Within r²SCAN, La$_2$Pt$_2$Sb (P4/mbm) is found to have a shear modulus G of 26.7 GPa, an elastic modulus of 73.0 GPa, a Poisson's coefficient ν of 0.37, a crystallographic density D$_x$ of 10.6 g/cm^3, a bulk modulus under hydrostatic loading of 91.3 GPa and a universal elastic anisotropy (A$_U$) of 0.13.

Within vdW-DF-cx, AsHSr (R3m) (-0.75% biaxial strain in the (0001) plane) is found to have a calculated min. direct gap of 1.602 eV.

Negative charge carriers (e⁻) in GaSe$_2$ (P$\bar{1}$) was studied in HSE06 + spin-orbit coupling, where its S (600 K, doping 1e+18 cm⁻³) equals -491 μV/K, its S (600 K, doping 1e+19 cm⁻³) equals -299 μV/K, its S (600 K, doping 1e+20 cm⁻³) equals -146 μV/K and its S (600 K, doping 1e+21 cm⁻³) equals -49 μV/K.

La(SeO3)F (P21/m) was studied in r²SCAN, where its atomic volume equals 19.5 Å^3/atom.

Measurements on HfAl3 (I4/mmm) find a density of 6.31 g/cm³ (X-ray). Within r²SCAN, HfAl3 (P4/mmm) is found to have a crystallographic density D$_x$ of 6.37 g/cm^3, a ΔE vs. competing phases of -51 meV/atom, an E$_{coh}$ of 4.72 eV per atom and a DOS at the Fermi level of 0.25 per eV per atom.

Ca$_2$LaZn$_6$ (P6/mmm) was studied in r²SCAN, where its absolute value of the nuclear quadrupole coupling constant of lanthanum equals 36.2 MHz, its highest La NQR frequency equals 7.76 MHz, its electric field gradient V$_{zz}$ at Zn equals 7.40 ×10²¹ V/m², its η$_Q$(Zn) equals 0.21, its absolute value of the nuclear quadrupole coupling constant of zinc equals 21.8 MHz and its highest Zn NQR frequency equals 6.49 MHz.

Within r²SCAN, Li$_3$S$_4$U (I4/mmm) is found to have a calculated band gap of 1.11 eV.

CdTe$_3$Zn$_2$ (Cc) was studied in HSE06 + spin-orbit coupling, where its intrinsic S at 900 K equals -580 μV/K.

Al$_5$TiZn$_2$ (C2/m) was studied in r²SCAN, where its atomic volume equals 15.8 Å^3/atom.

A neutral missing S atom in InS$_2$Sc (P6$_3$/mmc) was studied in r²SCAN, where its M$_{tot}$(with vacancy) − M$_{tot}$(pristine) equals 0.00 μ_B.

Within r²SCAN, Ni2RhIr (I-4m2) is found to have a calculated band gap of 0.00 eV.

Sr3AlO (Pm-3m) was studied in r²SCAN+rVV10, where its electric field gradient V$_{zz}$ at Sr equals -8.51 ×10²¹ V/m², its η$_Q$(Sr) equals 0.00, its absolute value of the nuclear quadrupole coupling constant of strontium equals 62.7 MHz, its highest Sr NQR frequency equals 10.5 MHz, its electric field gradient V$_{zz}$ at Al equals 1.17 ×10²¹ V/m² and its η$_Q$(Al) equals 0.00.